1. Na<sub>2</sub>BiSbO<sub>6</sub> [P2<sub>1</sub>/c]: r2SCAN meta-GGA mass per unit volume 6.49 g cm⁻³, atomization energy per atom 3.89 eV per atom
2. chalcopyrite MgGeAs<sub>2</sub>, temperature: 600 K: r2SCAN meta-GGA phonon thermal conductivity 7.2 W/mK, monoisotopic lattice thermal conductivity 7.2 W/mK, polycrystalline lattice thermal conductivity (100 nm grain size) 4.0 W/mK, phonon thermal diffusivity 4.4 mm²/s, constant-volume volumetric heat capacity ρc_v 1.64 MJ/(m³ K), heat-capacity-weighted mean anharmonic linewidth relative to frequency (%) 1.5
3. Pb<sub>4</sub>Sn<sub>2</sub>Sb<sub>2</sub>O<sub>13</sub> [Imm2]: r2SCAN shifted to the HSE06 gap refractive index extrapolated to infinite wavelength 2.19, electronic contribution to the dielectric constant 4.81, n at 589 nm 2.28, long-wavelength refractive-index anisotropy 0.009, birefringence Δn at 589 nm 0.010, threshold energy for direct absorption of 1 per micrometer 3.02 eV
4. NiSnF<sub>6</sub> [R-3]: r2SCAN+U bulk modulus divided by modulus of rigidity 0.96, speed of longitudinal sound waves 3.93 km/s, transverse speed of sound 2.60 km/s, mean sound speed 2.84 km/s, θ<sub>Debye</sub> 360 K, minimum lattice thermal conductivity 0.92 W/mK
5. Sc(NO<sub>3</sub>)<sub>3</sub> [P2<sub>1</sub>/c]: r2SCAN+rVV10 shortest N–O bond length 1.20 Å, shortest Sc–O bond length 2.20 Å
6. RuMo<sub>2</sub>Se<sub>4</sub> [P-1]: r2SCAN + SOC (remark: The undoped crystal's own electrons and holes change the coefficient by 10 μV/K or more up to 10¹⁸ per cm³ at 600 K and up to 10¹⁹ at 900 K, and the second set's often at heavier doping and lower temperature too. Those values, of which some even have their sign reversed, hang on the gap, and on giving electrons and holes the same relaxation time. r2SCAN usually makes a gap too narrow. HSE06 gives these bands a gap of 0.85 eV) carrier concentration n = p in the undoped material at 300 K 8e+14 cm⁻³, carrier concentration n = p in the undoped material at 600 K 5.5e+17 cm⁻³, carrier concentration n = p in the undoped material at 900 K 7.6e+18 cm⁻³
7. NbON [P1]: r2SCAN shifted to the HSE06 gap refractive index extrapolated to infinite wavelength 2.94, electronic contribution to the dielectric constant 8.64, n at 589 nm 3.19, long-wavelength refractive-index anisotropy 0.203, birefringence Δn at 589 nm 0.285, threshold energy for direct absorption of 1 per micrometer 2.78 eV
8. CuSb<sub>2</sub> [Fm-3m], (211) slab: r2SCAN+rVV10 WF 4.43 eV
9. rutile TiO<sub>2</sub>, Ga-on-Ti substitution: HSE06 hybrid DFT (remark: further charges may be stable) transition level (+1/-1) above E<sub>v</sub> 0.39 eV, transition level (+1/-1) below E<sub>c</sub> 3.01 eV
10. alpha-K<sub>3</sub>NiO<sub>2</sub>: r2SCAN meta-GGA hole effective mass along c 39 m_0
11. SrAt2 [P-3m1], at 300 K: r2SCAN+rVV10 median phonon group velocity (heat-carrying modes, minimum-κ direction) 0.58 km/s, median relaxation time of heat-carrying phonons along the lowest-κ direction 19 ps
12. Au<sub>7</sub>Cu<sub>2</sub> [P-62m]: r2SCAN meta-GGA (remark: doubtful) density of electronic states g(E) within roughly 0.4 eV on either side of the Fermi level 0.307 states/eV per atom
13. CsMgF3 [Pm-3m], started as Pm-3m: AFQMC atomization energy per atom 4.492 eV per atom
14. TaFeNiRh [Pmmm]: r2SCAN meta-GGA principal EFG component V<sub>zz</sub> at the Ta site -2.44 ×10²¹ V/m², asymmetry parameter η of the Ta EFG tensor 0.48, size of the Ta NMR quadrupolar coupling C<sub>Q</sub> 187 MHz, highest-frequency Ta NQR line 39.1 MHz, principal EFG component V<sub>zz</sub> at the Fe site 3.03 ×10²¹ V/m², asymmetry parameter η of the Fe EFG tensor 0.98
15. Ti<sub>5</sub>GaGe<sub>3</sub> [P6<sub>3</sub>/mcm]: r2SCAN meta-GGA Ti 3d partial density of states at the Fermi level per eV per Ti atom 0.91, Ge 4s partial density of states at the Fermi level per eV per Ge atom 0.009, Ge 4p partial density of states at the Fermi level per eV per Ge atom 0.10, Ga 4s partial density of states at the Fermi level per eV per Ga atom 0.009, Ga 4p partial density of states at the Fermi level per eV per Ga atom 0.28
16. Mg2Hg4Se5Te [P3m1]: MGGAC (remark: doubtful: the gap is so narrow that the bands may be inverted) direction-averaged hole mass m<sub>h</sub> (harmonic mean) 0.264 m_0
17. SrZn<sub>2</sub>O<sub>3</sub> [Immm]: rigid-ion Morse (force field) (remark: without LO-TO splitting) maximum zone-center phonon frequency (no LO-TO splitting) 644 cm⁻¹
18. MnFePd<sub>2</sub>Ni<sub>4</sub> [P4/mmm], +1% equibiaxial strain in (001), other strain components zero: PET-OMat-S (machine-learned potential) total energy per atom referenced to zero strain 2.907 meV/atom, half-trace of the in-plane stress tensor (compression negative) 3.611 GPa
19. Y<sub>2</sub>NiAlSi [Imm2]: r2SCAN meta-GGA small-sphere absorption in water over the 400–700 nm range 19 μm²/μm³, small-sphere absorption in water over the 700–1350 nm range 4.9 μm²/μm³
20. TaPd<sub>3</sub>Au<sub>4</sub> [C2/m]: r2SCAN meta-GGA principal EFG component V<sub>zz</sub> at the Ta site 12.6 ×10²¹ V/m², size of the Ta NMR quadrupolar coupling C<sub>Q</sub> 967 MHz, highest-frequency Ta NQR line 207 MHz
21. Bi8Se9 [R-3m]: HSE06 + SOC σ<sub>a</sub>/τ (undoped, 300 K) 15 ×10¹⁸ per Ω m s, σ<sub>a</sub>/τ (undoped, 600 K) 20 ×10¹⁸ per Ω m s, σ<sub>a</sub>/τ (undoped, 900 K) 24 ×10¹⁸ per Ω m s
22. AlTa<sub>2</sub>O<sub>6</sub> [P4<sub>2</sub>/mnm]: r2SCAN meta-GGA magnetic moment 0.00 Bohr magnetons per atom
23. NiBi2 [C2/m], at 1.5 GPa: HSEsol calculated band gap 0.00 eV
24. K2NiF4-type Ba<sub>2</sub>ZrO<sub>4</sub>, temperature: 300 K: r2SCAN meta-GGA lattice thermal conductivity along the a axis 4.0 W/mK, κ<sub>ph</sub> ∥ b 4.0 W/mK, κ<sub>ph</sub> ∥ c 3.1 W/mK